BaZn3(CO3)4 in R32; DFT-r2SCAN (remark: signs depend on the cell's orientation); SHG coefficient d11 1.54 pm/V
K₂Be₂Si₆O₁₅ in Cmc2₁, orthorhombic; DFT-r2SCAN (remark: signs depend on the cell's orientation); SHG coefficient d32 0.12 pm/V; SHG coefficient d31 -0.02 pm/V; SHG coefficient d33 0.01 pm/V
NaY(BH4)4 in C2221; DFT-r2SCAN (remark: signs depend on the cell's orientation); SHG coefficient d14 0.03 pm/V
MgZnS2 in P-4m2; DFT-r2SCAN (remark: signs depend on the cell's orientation); SHG coefficient d31 -4.13 pm/V